First-principles data

Ti8CdCu3 in C2/m, No. 12 by PET-MAD-S 1.6 (machine-learned potential) -> ΘD (elastic) 351.8 K
KIrS2 in P63/mmc by HSE06 -> ΘD (elastic) 320.9 K
Ni2CuAl in P4/mmm, No. 123 by r²SCAN -> ΘD (elastic) 508.7 K
GaNbO4 in P2/c by PBEsol -> ΘD (elastic) 553.5 K
Cu2TlInSe4 in I-4, No. 82, 1/1 superlattice by PET-OMat-S (machine-learned potential) -> ΘD (elastic) 199.2 K
BaAu2As2 in P21/m, No. 11 by PBEsol -> ΘD (elastic) 203.2 K
In6CN2 in C2/m, No. 12 by r²SCAN -> ΘD (elastic) 288.2 K
ScSb2Se4Br in C2/m, No. 12 by SevenNet-l3i5 (machine-learned potential) -> ΘD (elastic) 158.2 K
Hf3TiCN3 in Immm, No. 71 by PBEsol -> ΘD (elastic) 584.2 K
AgCa2Br5 in C2/c, No. 15 by PBEsol -> ΘD (elastic) 154.7 K
CuGa2PS2 in I-4m2, No. 119 by PBEsol -> ΘD (elastic) 384.3 K
ZrPd3Hg4 in I4/mmm, No. 139 by MACE-MPA-0 (machine-learned potential) -> ΘD (elastic) 169.9 K